Simulation summary

1. Zr6SiSb2 (P-62m): AM05 electronic density of states near the Fermi level (within about 0.2 eV) 0.453 states/eV per atom
2. hexagonal SnSTe (No. 186), uniaxially strained by +2% along [1-100]: HSE03+SOC electronic density of states near the Fermi level (within about 0.2 eV) 0.158 states/eV per atom